* Ti2FeGa2 [I4_1/amd]: r²SCAN+SOC Ti orbital magnetic moment (spin quantization axis along c) -0.005 μB
* Ag3VSe3S [R3m]: r²SCAN and r²SCAN+rVV10 (remark: signs depend on the cell's orientation) Pockels coefficient r13 1.01 pm/V, Pockels coefficient r33 0.95 pm/V, Pockels coefficient r51 0.62 pm/V, Pockels coefficient r22 0.19 pm/V
* brannerite CdV2O6: r2SCAN CBM effective mass 2.60 m_e
* CrFe4Al3 [P4/mmm]: r2SCAN ρ × λ (worst axis) 27.5 ×10⁻¹⁶ Ω m²
* YPtAu [Cmcm]: r2SCAN ε_2^inter(3 eV) 15, ε_2^inter(5 eV) 8.0
* Cs2Ag(CO3)2 [C2/m]: r2SCAN heat of formation -1.5 eV per atom
* V4Ru5Ir [C2/m]: r2SCAN number of 3d electrons per vanadium atom in filled states 3.8, mean energy of the filled vanadium 3d states measured from the Fermi level -2.71 eV, number of 4d electrons per ruthenium atom in filled states 7.3, mean energy of the filled ruthenium 4d states measured from the Fermi level -3.24 eV, number of 5d electrons per iridium atom in filled states 7.9, mean energy of the filled iridium 5d states measured from the Fermi level -3.80 eV
* LaPtAs (11-20) [P-6m2], 8.7 Å thick film: PBEsol surface energy 1.3 J m⁻²
* HfZrMoNi [F-43m]: r2SCAN ω_p 3.48 eV, RMS Fermi velocity 4.07 ×10⁵ m/s, ρλ 17.5 ×10⁻¹⁶ Ω m²
* SrIn2O4 [Pnma], electrons: HSE06+SOC peak τ-scaled power factor σS²/τ at room temperature 2.2 ×10¹⁰ W/(m K² s), peak τ-scaled power factor σS²/τ at 600 K 6.0 ×10¹⁰ W/(m K² s), peak τ-scaled power factor σS²/τ at 900 K 11 ×10¹⁰ W/(m K² s)
* Li3CuH4 [Pmn2_1]: r2SCAN EFG tensor eigenvalue V_zz for Cu -0.68 ×10²¹ V/m², Cu-site field-gradient asymmetry parameter 0.68, Cu quadrupolar coupling magnitude 3.63 MHz, position of the highest-frequency peak in the copper NQR spectrum 1.95 MHz
* Cu2HgSnTeSe3 [Cm]: HSE06 calculated electronic band gap 0.3 eV
* Na2ZnSbH [P2_1/m]: r2SCAN number of 1s electrons per hydrogen atom in filled states 1.6, centre of gravity of the occupied H 1s states with respect to the top of the valence band -3.88 eV
* SrNiGe2 [Cmcm]: r2SCAN vib. free energy (50 K) 27 meV/atom, vib. free energy (100 K) 23 meV/atom, vib. free energy (200 K) 2 meV/atom, vib. free energy (298 K) -30 meV/atom, vib. free energy (600 K) -172 meV/atom, vib. free energy (1000 K) -420 meV/atom
* Zr8C5N3 [R-3m]: r2SCAN SC gap 0.15 meV, London penetration length 41 nm, ξ 870 nm, γ (with electron-phonon mass enhancement) 11 mJ/(K² mol of formula units), spin-summed density of states at the Fermi energy 0.21 per eV per atom, unscreened plasma energy ħω_pl 5.7 eV
* BaCu2ZrS4 [I222]: r2SCAN second-order elastic constant C44 4.0 GPa, second-order elastic constant C55 7.6 GPa, second-order elastic constant C66 22.8 GPa
* Ca3GaAs3 [Pnma]: HSE06+SOC 600 K conductivity-to-relaxation-time ratio (undoped) 0.00049 ×10¹⁸ per Ω m s, 900 K conductivity-to-relaxation-time ratio (undoped) 0.020 ×10¹⁸ per Ω m s
* Hf5Zr3O4 [Cm]: HSE06 mean atomic volume 15 Å³/atom
* La4Sb3 [I-43d]: r²SCAN+rVV10 average phonon frequency of the La atoms 90 1/cm, average phonon frequency of the Sb atoms 106 1/cm
* Ba2La3Ti2Nb2O15 [P-3c1]: r²SCAN+U μ_0M 0.036 T, spin polarization at the Fermi level 100 %
* SrCeHf2O7 [Imma]: r2SCAN mean atomic volume 14 Å³/atom
* delafossite AgScO2 [R-3m]: r²SCAN with HSE06 band edges (remark: only lower bounds) p-type limit of E_F − E_V -0.57 eV, n-type doping limit below the CBM 1.15 eV
* SiSeS [Ima2]: r²SCAN and r²SCAN+rVV10 index of refraction for a-polarized light 2.301, refractive index for polarisation parallel to the b-axis 1.972, index of refraction for c-polarized light 1.912
* Ca4La2As3O2 (101) [I4/mmm], 4.4 Å thick film: PBEsol density of electronic states g(E) within roughly 0.2 eV on either side of the Fermi level 0.731 states/eV per atom